* Pt2CuAl3 (P4/mmm): DFT (PBEsol) DOS within ~0.4 eV of E_F 0.289 states/eV per atom
* Pt2Si3 (P63/mmc), Bi substituting for Si (6-fold site), 4.17% Bi: DFT (r2SCAN) DOS within ~0.4 eV of E_F 0.289 states/eV per atom
* YSi2 (P6/mmm), Li substituting for Si, 12.5% Li: r2SCAN+SOC DOS within ~0.4 eV of E_F 0.346 states/eV per atom
* LaY4Al5 (P4/mmm), neutral Y vacancy (site 2 of 2), 40-atom cell: hybrid DFT (HSE06) DOS within ~0.4 eV of E_F 0.411 states/eV per atom